Computed values

According to HSE06+D3(BJ), a sheet of MoReS3Te (Pm) (3 layers) has a computed E$_{g}$ of 0.0 eV.